DFT results

According to r²SCAN, bismuth(III) sulfate [R-3, #148] has a valence-band hole effective mass within the ab plane of 9.2 m_e and a mh* along c of 25 m_e.

According to HSE, K3(O2)2Cl [Immm] has a computed bandgap energy of 2.13 eV.

At the r²SCAN level, CoGe3 [Cmce, #64] shows an average Bader volume per Co atom of 11.6 Å³ and an average Bader volume per Ge atom of 16.8 Å³.

According to r²SCAN, Ca3Th2ZrP6 [C2/m, #12] has an absolute value of the nuclear quadrupole coupling constant of zirconium of 1.74 MHz and a highest ν_NQR(Zr) of 0.467 MHz.